Computed values

La3Cu2O7 (I4/mmm) by CHGNet 0.3.0 (machine-learned potential) → volume of the conventional unit cell 306.6 Å³, number of atoms in the cell 24